Calculated properties

optB88-vdW predicts that In2ZrF6 (space group P-3m1) (-1.2% biaxial strain in the (0001) plane) (remark: without LO-TO splitting) has a highest zone-center phonon of 556 cm-1. AM05 predicts that tetragonal LiNiBr4 (space group I-4) has a volume of 30.6 Å³/atom. r2SCAN gives Sr2Zn2Sn (space group C2/m) a field gradient Vzz (Sn) of -1.17 ×10²¹ V/m² and a field gradient's asymmetry (Sn) of 0.80. r²SCAN+rVV10 gives hexagonal RbCmS2 (space group P63/mmc) a mean Bader basin volume (Rb) of 27.7 Å³, a mean Bader basin volume (Cm) of 19.8 Å³ and a mean Bader basin volume (S) of 32.4 Å³.